{"compound": "Fe8Al3", "space_group": "R-3m", "method": "PBEsol+DMFT at 600 K with a fixed double counting, paramagnetic", "DMFT-calculated electronic gap of the paramagnet [eV]": 0.0, "largest instantaneous local magnetic moment along one axis from DMFT [μB]": 2.59, "maximum single-axis long-lived local moment of the paramagnetic phase from DMFT [μB]": 2.28}
{"compound": "Cs2LiCmAt6", "space_group": "Fm-3m", "method": "r2SCAN+rVV10 shifted to the HSE06 gap", "long-wavelength index of refraction": 2.02, "ion-clamped dielectric constant": 4.08, "refractive index at 589 nm": 2.10, "Vd": 18, "direct absorption edge (α = 1 μm⁻¹) [eV]": 3.61, "calculated E_onset − Eg [eV]": 0.11}
{"compound": "amorphous HfAl2O5", "system": "Cu on Hf's site", "method": "hybrid DFT (HSE06)", "remark": "this method missed its lab check; a learned potential made the glass; only 3 of 6 sites gave a value", "site-to-site standard deviation of the vertical transition level (-1 → 0) relative to the valence band maximum [eV]": 0.12}
{"compound": "Li5Cu4P6", "space_group": "Immm", "method": "DFT (r2SCAN)", "absorptive part of the interband relative permittivity at 3 eV": 8.4, "absorptive part of the interband relative permittivity at 5 eV": 9.9}